According to r2SCAN+U, V3MgRb2F12 [#12] has a ΔE_hull of 9 meV per atom, a DOS(EF) of 0.27 per eV per atom, a bare linear specific-heat coefficient γb of 11.3 mJ/(mol K²) and a ρ of 3.45 g/cc. According to r2SCAN+rVV10, Ca2SrN [#166] has a ΔE_hull of 111 meV per atom, an E_coh of 3.38 eV/atom, a DOS(EF) of 0.55 per eV per atom, a bare linear specific-heat coefficient γb of 5.20 mJ/(mol K²) and a ρ of 2.54 g/cc. At the r2SCAN+rVV10 level, HfAg2RbBr8 [#2] shows a ΔE_hull of 50 meV per atom, an E_coh of 3.27 eV/atom, a DOS(EF) of 0.19 per eV per atom, a bare linear specific-heat coefficient γb of 5.4 mJ/(mol K²), a ρ of 4.99 g/cc and a ΔHf (incl. SOC) of -1.127 eV/atom. According to DFT-r2SCAN, Sn2Ag2Ca [#139] has a ΔE_hull of 40 meV per atom, an E_coh of 3.17 eV/atom, a DOS(EF) of 0.34 per eV per atom, a bare linear specific-heat coefficient γb of 4.00 mJ/(mol K²), a ρ of 6.69 g/cc and a ΔHf (incl. SOC) of -0.300 eV/atom. According to DFT-r2SCAN, AuCuY2 [#38] has a ΔE_hull of 6 meV per atom, an E_coh of 4.48 eV/atom, a DOS(EF) of 0.74 per eV per atom, a bare linear specific-heat coefficient γb of 6.92 mJ/(mol K²), a ρ of 7.98 g/cc and a ΔHf (incl. SOC) of -0.619 eV/atom. At the DFT-r2SCAN level, Au2Pd5Fe [#139] shows a ΔE_hull of 48 meV per atom, an E_coh of 4.09 eV/atom, a DOS(EF) of 0.68 per eV per atom, a bare linear specific-heat coefficient γb of 12.80 mJ/(mol K²), a ρ of 13.31 g/cc and a ΔHf (incl. SOC) of -0.099 eV/atom. At the DFT-r2SCAN level, Ru3WTa4 [#139] shows a ΔE_hull of 29 meV per atom, an E_coh of 7.68 eV/atom, a DOS(EF) of 0.68 per eV per atom, a bare linear specific-heat coefficient γb of 12.72 mJ/(mol K²), a ρ of 15.75 g/cc and a ΔHf (incl. SOC) of -0.355 eV/atom. According to DFT-r2SCAN, Rh5Co [#10] has a ΔE_hull of 30 meV per atom, an E_coh of 5.30 eV/atom, a DOS(EF) of 1.11 per eV per atom, a bare linear specific-heat coefficient γb of 15.78 mJ/(mol K²) and a ρ of 11.87 g/cc.